Calculations on WNbLiO6 (R3) with DFT-HSE06 yield a total spin moment of 0.00 μB/formula unit.